Simulation summary

When a Ca-on-Ga substitution neighboring a N-site vacancy (Ca_Ga–V_N) in GaN is calculated with r2SCAN, the Eb (Ca_Ga⁰ + V_N²⁺ -> (Ca_Ga–V_N)²⁺, energy cost of separating the pair) is 2.09 eV, the Eb (Ca_Ga⁰ + V_N⁺ -> (Ca_Ga–V_N)⁺, energy cost of separating the pair) is 1.64 eV and the Eb (Ca_Ga⁻ + V_N⁺ -> (Ca_Ga–V_N)⁰, energy cost of separating the pair) is 1.41 eV.

When InF4 [C2/m] is calculated with r2SCAN+rVV10, the elastic tensor component C46 is 2.7 GPa.

When conduction-band electrons in SnRb2As2 [Ibam] is calculated with HSE06+SOC, the S (300 K, doping 1e+18 cm⁻³) is -284 μV K⁻¹, the S (300 K, doping 1e+19 cm⁻³) is -121 μV K⁻¹, the S (300 K, doping 1e+20 cm⁻³) is -109 μV K⁻¹ and the S (300 K, doping 1e+21 cm⁻³) is -69 μV K⁻¹.

When NaZnP [P4/nmm] is calculated with r2SCAN, the vib. free energy (50 K) is 32 meV atom⁻¹, the vib. free energy (100 K) is 29 meV atom⁻¹, the vib. free energy (200 K) is 12 meV atom⁻¹, the vib. free energy (298 K) is -17 meV atom⁻¹, the vib. free energy (600 K) is -146 meV atom⁻¹ and the vib. free energy (1000 K) is -377 meV atom⁻¹.

We ran HSE06 on Np2H4S [R-3m] and found that its calculated lowest direct bandgap is 1.96 eV.

When TiInMgS4 [Imma] is calculated with r2SCAN shifted to the HSE06 gap, the calculated onset–gap separation (E_onset − E_gap) is 0.18 eV, the direct-transition absorption onset at α = 10 × 10⁴ cm⁻¹ is 1.85 eV, the direct absorption coefficient at 589 nm is 19 per μm and the photovoltaic efficiency limit of a 0.5 μm film from direct optical transitions is 23.0 %.

We ran HISS on FeMn5 [P-62m] and found that its electronic density of states near the Fermi level (within about 0.2 eV) is 0.711 states/eV per atom.

When a Nb-site vacancy (V_Nb) in Nb7LaO12 [P21/c] (on the 4e position, fractional coordinates 0.16, 0.13, 0.62) is calculated with r2SCAN with HSE06 band edges, the ε(2−/−) − Ev is 0.84 eV, the Ec − ε(2−/−) is 0.37 eV, the ε(3−/2−) − Ev is 1.02 eV and the Ec − ε(3−/2−) is 0.18 eV.

We ran r2SCAN on GaMnCr2N [Pmm2] and found that its 4p orbital population per Ga atom (occupied states) is 2.6, its EF-referenced center of mass of the occupied Ga 4p partial DOS is -3.21 eV, its 2p orbital population per N atom (occupied states) is 4.3 and its EF-referenced center of mass of the occupied N 2p partial DOS is -5.97 eV.

When V2O3F [Amm2] is calculated with r2SCAN+U, the saturation magnetization is 0.56 T.

When CrMgNa2H6 [P4/mmm] is calculated with r2SCAN, the electronic density of states at the Fermi level N(EF) is 0.067 per eV per atom.

We ran r2SCAN on Mg2InSbN4 [Pmn21] and found that its vib. free energy (50 K) is 72 meV atom⁻¹, its vib. free energy (100 K) is 71 meV atom⁻¹, its vib. free energy (200 K) is 63 meV atom⁻¹, its vib. free energy (298 K) is 49 meV atom⁻¹, its vib. free energy (600 K) is -30 meV atom⁻¹ and its vib. free energy (1000 K) is -190 meV atom⁻¹.

When Au6LaSr2 [P6/mmm] is calculated with r2SCAN, the imaginary part of the dielectric constant due to interband transitions at 3 eV is 6.3 and the imaginary part of the dielectric constant due to interband transitions at 5 eV is 5.3.

We ran r2SCAN on Ti3NbMn4 [Pmmm] and found that its enthalpy of formation is -0.09 eV atom⁻¹.

When a Sr-site vacancy (V_Sr) in CaSrSi [Pnma] is calculated with r2SCAN with HSE06 band edges (remark: further charges may be stable), the ε(2−/2+) − Ev is 0.07 eV and the Ec − ε(2−/2+) is 0.78 eV.

We ran r2SCAN on Al2Au8Mg [C2/m] and found that its elastic tensor component C46 is 6.9 GPa.

When CdSn27O42 [R3] is calculated with rev-vdW-DF2, the ρ is 5.50 g/cm^3 and the energy relative to the most stable decomposition products is 53 meV atom⁻¹.

When Ni4B3 [Pnma] (at 600 K) is calculated with r2SCAN, the cubic-to-harmonic force ratio in percent at classical thermal displacements is 25, the Γ_4ph as a percentage of Γ_total for heat-carrying phonons is 11 and the percentage of lattice thermal conductivity from wave-like tunnelling is 15.

When Ru3WTi4 [I4/mmm] is calculated with WC, the electronic density of states near the Fermi level (within about 0.2 eV) is 0.755 states/eV per atom.

We ran r2SCAN on Ga2AgLa3 [P4/mmm] and found that its enthalpy of formation is -0.50 eV atom⁻¹.

We ran r2SCAN on a Be-on-Pt substitution (Be_Pt) in PtTi3 [Pm-3n] (site fraction 1/8) and found that its energy of substitution is 2.81 eV.

When TaMnCoAl [F-43m] is calculated with WC (remark: doubtful: the gap is so narrow that the bands may be crossed or inverted), the calculated smallest direct gap is 0.131 eV.

We ran LDA on KGaPH [P3m1] and found that its electron effective mass is 0.14 m₀.

When beta′-AlTiNi2 is calculated with r2SCAN+rVV10, the crystal cohesive energy is 5.25 eV atom⁻¹.

When Ga2PtBr8 [C2/m] is calculated with HSE06, the calculated bandgap energy is 3.27 eV.

We ran HSE12s on Ga4InPt3Ca2 [C222] and found that its electronic density of states near the Fermi level (within about 0.4 eV) is 0.378 states/eV per atom.

We ran PBEsol on Pd3Fe8Mn [Pmmm] and found that its a is 4.037 Å, its b lattice parameter is 4.059 Å, its c-axis lattice parameter is 9.171 Å, its ρ is 9.070 g/cm^3 and its mean nearest-neighbour (NN) spacing is 2.519 Å.

When CoK2P4O12 [Cc] is calculated with r2SCAN+U, the average atomic basin volume of potassium from Bader analysis is 20.2 Å^3, the average atomic basin volume of cobalt from Bader analysis is 9.5 Å^3, the average atomic basin volume of phosphorus from Bader analysis is 2.9 Å^3 and the average atomic basin volume of oxygen from Bader analysis is 16.2 Å^3.

We ran r2SCAN on Pd3NiHf3As4 [Pm] and found that its elastic tensor component C11 is 183 GPa, its elastic tensor component C12 is 107 GPa, its elastic tensor component C13 is 93.0 GPa, its elastic tensor component C22 is 212 GPa, its elastic tensor component C23 is 114 GPa and its elastic tensor component C33 is 245 GPa.

When antisite B on the N sublattice neighboring a N-site vacancy (B_N–V_N) in h-BN [P63/mmc] is calculated with HSE06, the ε(0/+) − Ev is 2.15 eV and the Ec − ε(0/+) is 3.40 eV.

We ran r2SCAN on TaTiLaO6 [Pna21] and found that its dimensionless Fröhlich coupling strength for electrons is 3.82, its e⁻ polaron binding energy is 305 meV and its m*_pol (electron) is 6.8 m₀.

We ran r2SCAN on Ni4Ti4Ge7 [I4/mmm] and found that its cell volume per atom is 14.0 Å³/atom.